BaMg₂As₂O₈ (space group R-3), at 1.5 GPa | HSE | calculated smallest direct gap: 5.745 eV
BaWF6 (space group C2/m) | r2SCAN+U | electron density of states mass: 18 m_e | effective density of conduction states at 300 K: 1.9e+21 per cm³ | distance to the next conduction band of its spin: 2.36 eV | distance to the conduction bottom of the other spin: 0.99 eV | hole mass: 31 m_e | hole density of states mass: 20 m_e